Simulation summary

Task: estimate the DFT-r2SCAN result for the (101̄1) surface of CNb₂P (P6₃/mmc, no. 194).
Answer: specific surface energy 2.12 J/m2

Q: What does SevenNet-l3i5 (machine-learned potential) give for the (100) surface of Se₅SiY₅ (C2/m, no. 12) (12.1-Å-thick slab)?
A: The specific surface energy is 0.92 J/m2.

Q: What does DFT-r2SCAN give for the (010) surface of AsSeY (Pnma, no. 62) (3.9-Å-thick slab)?
A: The specific surface energy is 0.57 J/m2.

Task: estimate the r²SCAN+rVV10 result for the (112) surface of AgAlMg₂S₄ (I4̄2m, no. 121).
Answer: specific surface energy 0.88 J/m2